Simulation summary

Task: estimate the r2SCAN+rVV10 result for RaBiO2Cl (Cmcm).
Answer: magnetization M 0.00 Bohr magnetons per atom

Task: estimate the HSE result for monoclinic wolframite-type CuWO4 (P2/c) (+3% biaxial strain in the (010) plane) (remark: not the ground state).
Answer: magnetization M 0.17 Bohr magnetons per atom